1. LiSnAs [P6_3mc, hexagonal]: PBEsol formation energy -0.2 eV per atom
2. Ba3O2(AsO4) [Cmc2_1, orthorhombic]: r2SCAN formation energy -2.4 eV per atom
3. AuPd2In [I4/mmm]: PET-OMAD-S (machine-learned potential) formation energy -0.4 eV per atom
4. Pd3Au2Al [Cmmm]: PBEsol formation energy -0.5 eV per atom
5. zirconium dodecaboride (ZrB12) [Fm-3m, cubic]: optB88-vdW formation energy -0.2 eV per atom
6. C6H4BClFIO2 [P-1]: r²SCAN+rVV10 formation energy -0.5 eV per atom
7. CrVTe4 [P2/m]: r²SCAN+rVV10 formation energy -0.4 eV per atom
8. Sc3Ti5Ni8 [Pm-3m, cubic]: r2SCAN formation energy -0.4 eV per atom
9. TiMoB2 [Amm2]: r2SCAN formation energy -0.9 eV per atom
10. ZnAu2Sn [Fm-3m, cubic]: HSE06 formation energy 0.0 eV per atom
11. AcZr2F11 [Ibam]: r2SCAN formation energy -4.2 eV per atom
12. K2InGa3I6 [C2/m, monoclinic]: r²SCAN+rVV10 formation energy -0.8 eV per atom
13. popovite (Cu5O2(AsO4)2): r2SCAN formation energy -1.0 eV per atom
14. Ti3FeRh4 [C2/m, monoclinic]: r2SCAN formation energy -0.7 eV per atom
15. La3ZnSn [C2/m, monoclinic]: r2SCAN formation energy -0.5 eV per atom
16. Mn5Co6Ge [Immm]: r2SCAN formation energy -0.2 eV per atom
17. ZrTaW2Si2 [Fmm2, orthorhombic]: PBEsol formation energy -0.4 eV per atom
18. Ti4MoC2N3 [R3m]: PET-OMat-S (machine-learned potential) formation energy -1.1 eV per atom
19. Ti2Pt [I4/mmm, tetragonal]: LDA (remark: doubtful: it includes the strain energy of another functional's geometry) formation energy -0.7 eV per atom
20. SrLa2GeN4 [Cmcm, orthorhombic]: r2SCAN formation energy -1.0 eV per atom
21. NaB15 [Imma]: BLYP formation energy -0.1 eV per atom
22. KAuTe2 [P4/mbm, tetragonal]: SCAN formation energy -0.7 eV per atom
23. Ag2CdGeS3Se [Cm, monoclinic]: LDA formation energy -0.4 eV per atom
24. anti-CdI2-type ditantalum carbide: OFR2 formation energy -0.7 eV per atom; vs experimental value: formation enthalpy -51 kcal/mol (298 K)